Simulation summary

Formula; Symmetry; Method; Result
orthorhombic yttrium molybdate; Pbcn; DFT-r2SCAN; "dimensionless Fröhlich coupling strength for electrons 4.94; polaron binding energy for electrons 298 meV; Fröhlich electron-phonon coupling parameter for holes 10.2; mean longitudinal optical phonon energy 56 meV"
wurtzite BeTe; P63mc; DFT-r2SCAN; "dimensionless Fröhlich coupling strength for electrons 0.238; polaron binding energy for electrons 15 meV; polaron effective mass m*p (electron) 0.37 m0; Fröhlich electron-phonon coupling parameter for holes 0.237; stabilisation energy of the hole polaron 15 meV; effective mass of the hole polaron 0.61 m0"